Computed values

potassium chromium sulfide (KCrS) (space group P4/nmm) | DFT-r2SCAN | magnetic moment 0.00 μB/formula unit
intermetallic GdCuPb (space group P6₃/mmc) | DFT-r2SCAN | magnetic moment 0.00 μB/formula unit
molybdenum copper sulfide (MoCu₃S₄) (space group Imm2) | DFT-PBEsol | total magnetic moment per formula unit 0.33 μB
cadmium copper oxide (CdCuO₂) (space group I4̄2d) | LDA+U (remark: another spin order may be lower) | net moment per formula unit 1.00 μB
SiTe₃O₈ (space group Ia3̄) | DFT-HSE06 | magnetic moment per formula unit 0.00 μB
CuNb₂HS₄ (space group Pmma) | DFT-r2SCAN | net magnetic moment per formula unit 0.00 μB
niobium tungsten molybdenum oxide (Nb₂WMoO₈) (space group C2/m) | DFT-PBE (remark: another spin order may be lower) | total spin moment per formula unit 0.84 μB
cobalt nickel silicide (CoNiSi₂) (space group P2₁/m) | DFT-PBEsol | magnetic moment 0.00 μB per formula unit
Mn₂SeS (space group Pmc2₁) | DFT-HSE06 | total spin moment per formula unit 0.00 μB
NiGeO₃ (space group R3̄) | r2SCAN+U | net moment 0.00 μB per formula unit
nickel cobalt telluride (NiCoTe₃) (space group P2/m) | r2SCAN+rVV10 | magnetic moment per formula unit 0.00 μB
sodium manganese niobium oxide (NaMn₃Nb₄O₁₂) (space group Im3̄) | PBE+U (remark: the magnetic order is undecided) | magnetic moment 14.21 μB per formula unit